DFT results

Task: estimate the r2SCAN result for Cs2AmF8 (space group I4/mmm).
Answer: nearest-neighbour bond length d(Am–F) 2.11 Å and nearest-neighbour bond length d(Cs–F) 3.04 Å

Task: estimate the r2SCAN result for the Sc5Si3–silicon(001) interface, with La segregation.
Answer: energy per unit interface area 0.62 J/m^2

Q: What does DD-RSH-CAM give for a native vanadium interstitial in scheelite-type VYO4 (space group I41/a)?
A: The transition level ε(5+/4+) measured down from the CBM is 5.30 eV, the transition level ε(4+/3+) measured from the VBM is 1.33 eV, the transition level ε(4+/3+) measured down from the CBM is 4.39 eV, the transition level ε(3+/2+) measured from the VBM is 2.14 eV and the transition level ε(3+/2+) measured down from the CBM is 3.57 eV.

Task: estimate the r2SCAN result for Rh5ScSb (space group P4/mmm) (constrained to the ScPd5Sb lattice).
Answer: average DOS within approximately ±0.2 eV of the Fermi level 0.950 states/eV per atom

Q: What does r2SCAN give for YCs4F7 (space group C2/m)?
A: The b-axis hole mass mh,b is 8.6 m0.

Q: What does r²SCAN with spin–orbit coupling give for GaCrTiC (space group P-6m2)?
A: The local orbital moment on Ti for spin quantisation along the c axis is -0.002 μB, the μ_orb of Ti (spins ∥ a) is -0.002 μB and the μ_orb of Cr (spins ∥ a) is -0.014 μB.

Task: estimate the r²SCAN+rVV10 shifted to the HSE06 gap result for PaCe3Rb3Te8 (space group R-3m).
Answer: RI (long-wavelength limit) 2.27, clamped-ion dielectric permittivity ε(∞) 5.15, n at 589 nm 2.45, long-wavelength birefringence 0.170, birefringence at 589 nm 0.266 and direct absorption onset at α = 1 μm⁻¹ 2.18 eV

Task: estimate the r2SCAN result for Al15Rh7Ti8 (space group Imm2).
Answer: average volume per atom 15.0 Å³ per atom

Q: What does r2SCAN give for FeAcIO6 (space group P312)?
A: The nearest-neighbour bond length d(I–O) is 1.96 Å, the nearest-neighbour bond length d(Fe–O) is 2.04 Å and the nearest-neighbour bond length d(Ac–O) is 2.54 Å.

Task: estimate the r2SCAN result for MnAg2AsS4 (space group I-4).
Answer: density of states at the Fermi level 0.019 per eV per atom

Task: estimate the HSE06 with spin–orbit coupling result for holes in the valence band of SnB2F8 (space group C2/m).
Answer: thermopower at 300 K for a doping level of 1e+18 cm⁻³ 690 uV/K, thermopower at 300 K for a doping level of 1e+19 cm⁻³ 491 uV/K, thermopower at 300 K for a doping level of 1e+20 cm⁻³ 293 uV/K and thermopower at 300 K for a doping level of 1e+21 cm⁻³ 103 uV/K

Task: estimate the r2SCAN result for NbTiSbO6 (space group P-1).
Answer: maximum polar LO phonon wavenumber 896 cm⁻¹

Task: estimate the r²SCAN+SOC result for a neutral In_Ti center in InPdTi (space group P63/mmc) (periodic cell with 36 atoms).
Answer: average DOS within approximately ±0.4 eV of the Fermi level 0.680 states/eV per atom

Q: What does r²SCAN+rVV10 give for ScCdAgCl6 (space group P-31c)?
A: The nearest-neighbour bond length d(Sc–Cl) is 2.49 Å, the nearest-neighbour bond length d(Cd–Cl) is 2.62 Å and the nearest-neighbour bond length d(Ag–Cl) is 2.74 Å.

Task: estimate the HSE06 with spin–orbit coupling result for electrons in the conduction band of CdCs3Br5 (space group I4/mcm).
Answer: largest ratio of power factor to scattering time at 300 K 2.7 ×10¹⁰ W/(m K² s), largest ratio of power factor to scattering time at 600 K 7.0 ×10¹⁰ W/(m K² s) and largest ratio of power factor to scattering time at 900 K 11 ×10¹⁰ W/(m K² s)

Q: What does GW (G₀W₀@PBE) give for CaSr2O3 (space group P-3m1)?
A: The theoretical minimum direct band gap is 5.268 eV.

Task: estimate the DD-PBE0 result for WNa3O3F3 (space group R3) (uniaxial strain ε = +2.4% along [0001]).
Answer: theoretical minimum direct band gap 8.762 eV

Q: What does r²SCAN+rVV10 give for C10H9ClN2O4 (space group P21)?
A: The theoretical minimum direct energy gap is 2.17 eV.

Q: What does HSE06 give for Sn3ZrF10 (space group Cmcm)?
A: The clamped-ion dielectric permittivity ε(∞) is 3.05, the real part of the refractive index is 1.75, the optical anisotropy Δn is 0.069, the normal-incidence reflectivity from ε∞ is 0.074 and the electronic polarisability is 20.2 Å³ per formula unit.

Task: estimate the r2SCAN result for Nb9Co2S6 (space group P-62m).
Answer: single-crystal elastic constant C11 183 GPa, single-crystal elastic constant C12 87.6 GPa, single-crystal elastic constant C13 83.7 GPa, single-crystal elastic constant C33 230 GPa and single-crystal elastic constant C44 66.1 GPa

Q: What does HSE06 give for holes in the valence band of HoNaS2 (space group R-3m)?
A: The max. power factor/τ (Seebeck magnitude ≥ 100 μV/K, T = 300 K) is 18 ×10¹⁰ W/(m K² s).

Q: What does r²SCAN+U give for Sr2GaWO6 (space group P21/c)?
A: The site-resolved magnetic moment (W) is 0.43 μB.

Task: estimate the r²SCAN+rVV10 result for C4H12AlLi (space group P21/c).
Answer: avg. Bader vol. (Li) 3.4 Å3, avg. Bader vol. (Al) 4.8 Å3, avg. Bader vol. (C) 15.3 Å3 and avg. Bader vol. (H) 7.3 Å3

Q: What does r2SCAN give for ScGaO3 (space group R-3)?
A: The vibrational free energy at 50 K is 69 meV per atom, the vibrational free energy at 100 K is 68 meV per atom, the vibrational free energy at 200 K is 62 meV per atom, the vibrational free energy at 298 K is 48 meV per atom, the vibrational free energy at 600 K is -30 meV per atom and the vibrational free energy at 1000 K is -188 meV per atom.

Q: What does r2SCAN give for GaAuHf6 (space group Pm-3)?
A: The shortest Hf–Hf distance is 2.70 Å, the nearest-neighbour bond length d(Hf–Au) is 3.03 Å and the nearest-neighbour bond length d(Hf–Ga) is 3.04 Å.

Task: estimate the r²SCAN+rVV10 result for AuAgBaTe2 (space group Cmme).
Answer: average volume per atom 29.7 Å³ per atom

Task: estimate the r²SCAN+U result for Ni2YSbO6 (space group R3) (remark: without LO-TO splitting).
Answer: ω_max(Γ) 688 cm⁻¹

Q: What does r2SCAN give for Ga2Ag2Ba (space group P4/nmm)?
A: The compression modulus is 55 GPa.

Q: What does r²SCAN+DMFT at 600 K, paramagnetic give for 1T-VS2?
A: The DMFT mass enhancement is 1.42, the DMFT-calculated electronic heat capacity coefficient per f.u. is 9.7 mJ/(mol K²), the largest instantaneous local magnetic moment along one axis from DMFT is 1.79 μB, the largest screened local moment along one axis from paramagnetic DMFT is 0.41 μB and the DMFT band gap in the paramagnetic phase is 0.0 eV.

Task: estimate the MS-B86bl result for Nb2FeCa3O9 (space group P-3m1) (at a pressure of 12 GPa).
Answer: largest local spin magnetic moment μ_spin 0.000 μB

Task: estimate the HSE06 with spin–orbit coupling result for Hg0.1875Mg0.8125S/Cd0.125Mg0.875S on GaAs(001).
Answer: conduction band discontinuity ΔEc (positive if higher in the second layer) 0.549 eV, valence band discontinuity ΔEv (positive if higher in the first layer) 0.306 eV, theoretical band gap of the first layer 3.195 eV and theoretical band gap of the second layer 4.050 eV

Q: What does r²SCAN+rVV10 give for UBr3Cl (space group C2/m)?
A: The U 6d PDOS per atom integrated over occupied states is 2.2, the U 5f PDOS per atom integrated over occupied states is 2.8, the barycentre of the filled part of the U 5f band referenced to the valence band edge Ev is -0.73 eV, the Br 4p PDOS per atom integrated over occupied states is 5.2, the barycentre of the filled part of the Br 4p band referenced to the valence band edge Ev is -2.39 eV and the Cl 3p PDOS per atom integrated over occupied states is 5.3.